DFT-LDA gives ordered Cd0.25Hg0.75O in Pm-3m (remark: doubtful: the cell and its end members may not have kept one structure) a mixing energy relative to CdO and HgO in the Fm-3m structure of -0.253 meV/atom.